r2SCAN+rVV10 run on Ca9Sb2Te6 (R-3) finished: formation energy per atom = -1.64 eV per atom
DFT (PBEsol) run on Nb3Ni3C (Fd-3m) finished: G-modulus = 105 GPa, modulus of elasticity in tension = 273 GPa
TM run on MgZrRuAu (P4mm) finished: formation energy per atom = -0.42 eV per atom
r2SCAN+U run on CaNi2O4 (Pbcm) finished: energy above the convex hull = 29 meV per atom, crystal density = 5.20 g/cm³
r2SCAN+U run on MnPtSbO6 (C2/c) finished: average volume per atom = 11.1 Å³ per atom
HSE06+D3 run on AgCN (R3m), +0.5% biaxial strain in the (11-20) plane finished: calculated smallest valence-to-conduction band gap at the same k-point = 5.252 eV, harmonic average of the effective mass of holes over crystal directions = 1.540 m0, strain energy E_s = 0.487 meV per atom, direction-averaged in-plane stress σ_ip (positive for tension) = 0.895 GPa
r2SCAN+rVV10 run on hexagonal MoC(11-20) grown on hexagonal Zr(0001) finished: work of separation (WoS) = 4.72 J/m^2, shortest nearest-neighbour distance across the interface = 2.13 Å, contact potential difference (CPD) = -0.10 eV
r2SCAN meta-GGA run on ThCd2Sn (P4/mmm), Sn-119 Moessbauer spectrometry finished: δ(Sn) relative to CaSnO3 or SnO2 = 2.18 mm/s, quadrupole splitting (QS) at the Sn site = -2.35 mm/s, electric field gradient (EFG) V_zz at tin nuclei = 28.3 ×10²¹ V/m², asymmetry parameter of the electric field gradient at Sn = 0.00
r2SCAN meta-GGA run on CoZnGa (Pmmm) finished: average volume per atom = 14.7 Å³ per atom
HSE06 hybrid DFT run on Ga3NPAs (Imm2), (010) surface, 7.4 Å film finished: surface formation energy = 0.64 J/m^2
r2SCAN+rVV10 run on K5SrNbP4 (Cc) finished: energy above the convex hull = 0.0 meV per atom, cohesive energy E_c = 3.27 eV per atom, crystal density = 2.46 g/cm³
r2SCAN meta-GGA run on Sc2Zr2Co2In5 (P2/m) finished: Sc 3d partial density of states at the Fermi level per eV per Sc atom = 0.70, Zr 4d partial density of states at the Fermi level per eV per Zr atom = 0.63, Co 3d partial density of states at the Fermi level per eV per Co atom = 0.38, In 5s partial density of states at the Fermi level per eV per In atom = 0.034, In 5p partial density of states at the Fermi level per eV per In atom = 0.36
DFT (PBEsol) run on MgLi2SiTe4 (I-42m), +1% uniaxial strain along [100] finished: strain energy E_s = 0.184 meV per atom, uniaxial stress σ (positive in tension) = 0.203 GPa
r2SCAN+rVV10 run on a-Si0.56B0.32Mg0.12O1.72 (remark: a learned potential made the glass) finished: harmonic specific heat at 500 K = 1.05 J/g·K, harmonic specific heat at 600 K = 1.12 J/g·K
r2SCAN meta-GGA run on Li4Cu3CrO8 (R-3m) finished: conduction-band effective mass = 1.60 m0
r2SCAN+U+rVV10 run on KMnSbI6 (P312) finished: energy above the convex hull = 37 meV per atom, crystal density = 4.34 g/cm³, energy of formation including the spin-orbit interaction = -0.776 eV per atom
Boltzmann equation in r2SCAN run on CuTa3O8 (Ibam), temperature: 300 finished: mean κ_lat at room temperature obtained by solving the phonon Boltzmann equation with r2SCAN force constants = 4.56 W m⁻¹ K⁻¹, lattice thermal conductivity along the least conductive direction at room temperature (r2SCAN) = 3.51 W m⁻¹ K⁻¹, lattice thermal conductivity anisotropy κ_max/κ_min at room temperature (r2SCAN) = 1.6, mode-averaged phonon linewidth normalized by frequency at room temperature with the r2SCAN meta-GGA = 2.5 %, proportion of κ_L due to wave-like phonon tunnelling at room temperature (Boltzmann equation, r2SCAN) = 15.35 %
HSE06 hybrid DFT run on SrBiO2Br (010) (P2_1/m), 4.2 Å film finished: calculated smallest valence-to-conduction band gap at the same k-point = 4.258 eV
r2SCAN meta-GGA run on Cu3Au2Zn3 (Pmmm) finished: g(E_F) = 0.28 per eV per atom
r2SCAN+rVV10 with HSE06 band edges run on NaInSnS4 (I-4), point defect F_S, in the growth that favours it most (remark: further charges may be stable) finished: midgap formation energy = 0.73 eV
r2SCAN meta-GGA run on TiFeCuAl (F-43m) finished: interband ε_2 at 0.5 eV = 52, interband ε_2 at 0.75 eV = 35, interband ε_2 at 1 eV = 28, interband ε_2 at 1.25 eV = 22, interband ε_2 at 1.5 eV = 20, interband ε_2 at 2 eV = 17
r2SCAN meta-GGA run on Nb6Zn7 (R-3m) finished: Nb 4d partial density of states at the Fermi level per eV per Nb atom = 0.59, Zn 3d partial density of states at the Fermi level per eV per Zn atom = 0.014
HSE06 hybrid DFT run on CuGeF6 (P-1), -0.5% biaxial strain in the (001) plane finished: a-axis lattice constant = 4.970 Å, b lattice parameter = 5.131 Å, cell parameter along the c axis = 5.213 Å, crystal density = 4.164 g/cm³, average nearest-neighbor distance ⟨d_NN⟩ = 1.813 Å, min. Cu–1NN distance = 1.936 Å
r2SCAN+rVV10 run on AuSn3P (P2_1/m) finished: width of the photon-energy range with hyperbolic dispersion = 0.00 eV, average interband dielectric loss factor ε″ over the 800–2500 nm band = 42